* Rh₂NbAl (space group No. 123): r2SCAN mass per unit volume 9.37 g cm⁻³, E_compound − E_competing phases -6 meV/atom, E_coh 6.06 eV atom⁻¹, electronic DOS g(E_F) 0.51 per eV per atom
* ZrGeO4 (space group I41/a): vdW-DF3-opt2 a-axis length 4.887 Å, c-axis length 10.598 Å [expt.: a = 4.87, c = 10.57 Å (scheelite type)]
* Zr4PdN2 (space group Cmcm): r2SCAN intraband plasma frequency 3.27 eV, root-mean-square Fermi velocity 3.32 ×10⁵ m/s, interconnect figure of merit ρλ 16.2 ×10⁻¹⁶ Ω m², minimum unscreened plasma frequency 2.30 eV, largest intraband plasma frequency 4.02 eV, resistivity–mean free path product along the best axis 10.9 ×10⁻¹⁶ Ω m²
* C₁₀H₆O₄ (space group No. 14): r2SCAN+rVV10 hole eff. mass (2° from a) 0.84 mₑ, valence-band hole effective mass at an angle of 2° to the reciprocal axis c* 22 mₑ
* BaIn (space group No. 63): r2SCAN unscreened intraband plasma energy 2.02 eV, minimum unscreened plasma energy over polarizations 1.91 eV, lowest bulk plasmon energy 9.54 eV, absorptance averaged over the solar spectrum in the opaque limit 46 %, luminous transmittance T_lum for a 10 nm thin film 22 %, spectral extent of optical hyperbolicity 0.00 eV
* Na2SnF6 (space group P-31m): HSE06+BSE binding energy E_bind of the lowest momentum-direct exciton 2.910 eV, photon energy of the first optically allowed exciton resonance 5.240 eV, refractive index at λ = 589 nm from the Bethe–Salpeter equation 1.469
* Cr2Br3Cl3 (space group R32): r2SCAN+U site magnetic moment (max.) 2.86 μ_B, saturation magnetisation μ_0M_s 0.37 T, magnetic energy difference ΔE = E_other − E_FM (lowest-energy other order) 7 meV per magnetic atom
* HfTaAs (space group Pnma): r2SCAN mass per unit volume 13.51 g cm⁻³, E_compound − E_competing phases -24 meV/atom, E_coh 6.52 eV atom⁻¹, electronic DOS g(E_F) 0.46 per eV per atom
* Ca6Pd5Pt (space group Cmmm): r2SCAN imaginary part of the dielectric constant due to interband transitions at 0.5 eV 43, imaginary part of the dielectric constant due to interband transitions at 0.75 eV 45, imaginary part of the dielectric constant due to interband transitions at 1 eV 62, imaginary part of the dielectric constant due to interband transitions at 1.25 eV 34, imaginary part of the dielectric constant due to interband transitions at 1.5 eV 18, imaginary part of the dielectric constant due to interband transitions at 2 eV 8.2
* RhSn (space group No. 191): r2SCAN bulk elastic modulus 150 GPa
* Sr₄Ag₂HgCd₃V₆O₂₄ (space group No. 1): HSE06 calculated E_g 3.53 eV
* cesium nitrite (space group No. 8): PBEsol+D3(BJ) minimum optical phonon frequency ω_min at the Γ point (imaginary modes negative) 54.22 1/cm